First-principles data

We ran r2SCAN+rVV10 on the 121Sb Mössbauer spectrum of La4Ag3Sb8 in I-42m and found that its mean isomer shift against InSb is -0.27 mm/s. We ran r2SCAN on LaAgSi in I41md and found that its lowest optical phonon at the zone centre (negative if imaginary) is 70.41 cm⁻¹. When a 2D slab of In2S2Se in R-3m (1 monolayer) is calculated with rMGGAC (remark: doubtful: the run may have ended in a false, metastable or unconverged electronic or spin state), the surface electron affinity is 5.99 eV. We ran HSE06 on W2GeSi3 in P4mm and found that its elastic Debye temperature is 600.6 K. We ran r2SCAN on VZn2 in Cmcm (remark: The state that began with all its spins parallel has moments of quite other sizes, and lies 110 meV per spin above this order in r2SCAN, which is far less than in the model. So its spins don't follow the model, and none of these values can be relied on) and found that its mean spins with what they induce (V) is 1.68 μB. When K3LaSc2Te6 in C2/m is calculated with r2SCAN+rVV10, the nearest neighbours (Sc–Te) is 2.97 Å, the nearest neighbours (La–Te) is 3.19 Å and the nearest neighbours (K–Te) is 3.37 Å. We ran r2SCAN+U on In2Nb6VCl18 in R-3 and found that its electron density of states mass is 14 m_e, its effective density of conduction states at 300 K is 1.4e+21 per cm³, its distance to the next conduction band of its spin is 0.00 eV, its distance to the conduction bottom of the other spin is 0.00 eV, its hole mass is 0.77 m_e and its hole density of states mass is 0.71 m_e. We ran WC on ZrMn2Pd9 in P4/mmm and found that its net moment is 0.70 μB/atom.